Computed values

Ba2ScGaO4F2 (space group I4/mmm); LDA; unit cell volume (Z = 2) 260.4 Å³
Bi2Sb2STe5 (space group No. 1); LDA; unit cell volume 303.5 Å³; number of formula units Z 1
body-centered cubic tungsten; PBEsol; unit cell volume (2 atoms) 31.37 Å³
AuAgO3 (space group No. 9); HSE06; unit cell volume (20 atoms) 260.0 Å³
Cs3SI (space group No. 129); r2SCAN; unit cell volume 473.1 Å³; number of atoms in the cell 10
theta-CuAl2 (space group No. 140); PBE; unit cell volume (Z = 4) 179.9 Å³
barium zinc fluoride (BaZnF4) (space group No. 36); HSE06; unit cell volume (24 atoms) 365.5 Å³
PdSbS (space group Pca21); r2SCAN; unit cell volume 243.8 Å³; number of formula units Z 4; volume per atom 20.32 Å³